Computed values

Crystal; Space group; Theory; Result
N5 Nb1 Ta4; Amm2, no. 38; GGA-PBEsol; "cell volume V 212.6 Å³; number of formula units Z 2"
Ag2 S2 Sr1; I4/mmm, no. 139; r²SCAN; "cell volume V 214.9 Å³; number of formula units Z 2"
cesium silicofluoride; Fm-3m, no. 225; r²SCAN; "cell volume V 701.3 Å³; number of atoms in the cell 36; volume per atom 19.48 Å³"
Fe1 Ni1 Pt2; P4/mmm, no. 123; TM; "cell volume V 53.01 Å³; number of atoms in the cell 4"
Cd1 Ge1 Li2 S4; Pmn21, no. 31; MACE-MPA-0+D3(BJ) (machine-learned potential); cell volume V (Z = 2) 333.3 Å³
Mg6 Pt1 Rh2; P-3m1, no. 164; PET-OMAD-S (machine-learned potential); "cell volume V 149.3 Å³; number of formula units Z 1"
Al1 Ga1 N1 P1; P3m1, no. 156; PET-OMAD-S (machine-learned potential); "cell volume V (Z = 2) 123.9 Å³; volume per atom 15.48 Å³"
Mn1 Ni6 Sc4 Ti1; P-3m1, no. 164; MACE-MPA-0 (machine-learned potential); cell volume V (12 atoms) 174.2 Å³